DFT results

At the DFT-r2SCAN level, gamma-manganese tetraphosphide (at 300 K) shows a median mean free path Λ of thermal energy carriers of 130 nm, a thermal-conductivity-weighted median phonon group velocity of 4.7 km s⁻¹ and a median lifetime of heat-carrying phonons of 24 ps.

According to DFT (LDA), GaInSb2 in R3m (remark: doubtful: it includes the strain energy of another functional's geometry) has a ΔEf of -0.08 eV atom⁻¹.

According to r²SCAN+rVV10, Sb2SiS6 in Fdd2 has a ΔEf of -0.41 eV atom⁻¹.

According to r²SCAN + SOC, PdTiSi in Pnma (remark: The undoped crystal's own electrons and holes change the coefficient by 10 μV/K or more up to 10²¹ per cm³ at 300 K, up to 10²¹ at 600 K and up to 10²¹ at 900 K, and the second set's often at heavier doping and lower temperature too. Those values hang on the overlap, and on giving electrons and holes the same relaxation time. HSE06 gives these bands no gap) has an intrinsic Seebeck coefficient along the c axis at room temperature of 47 uV/K, an intrinsic Seebeck coefficient along the c axis at 600 K of 24 uV/K and an intrinsic Seebeck coefficient along the c axis at 900 K of -2 uV/K.

According to DFT-HSE06, aluminum telluride in I4_1md has a calculated band gap of 2.45 eV. In the lab, Al2Te3 (phase not stated) shows a band gap of 2.5 eV.

At the r²SCAN+rVV10 level, W2B3 in R-3m shows a shear modulus of elasticity of 232 GPa and a Young's modulus of 560 GPa.

According to r²SCAN with HSE06 band edges, F vacancy in Ba2BN2F in Pnma has a zero-phonon line for hole capture in charge state 0 of 2.25 eV, a Franck-Condon shift dFC for capture of a hole by a center of charge 0 of 0.73 eV, an average vibrational quantum for hole capture by a center of charge 0 of 35 meV, a S (Huang–Rhys, lower bound) for h⁺ capture at q = 0 of 20.6, a classical activation barrier to radiationless hole capture at a centre of charge 0 of 0.79 eV and a PL band maximum ħω_max for radiative capture of a VBM hole in charge state 0 of 1.52 eV.

At the DFT-r2SCAN level, ZrNi3 in R-3m shows a zirconium 4d density of states at the Fermi energy per eV per zirconium atom of 0.17 and a nickel 3d density of states at the Fermi energy per eV per nickel atom of 0.24.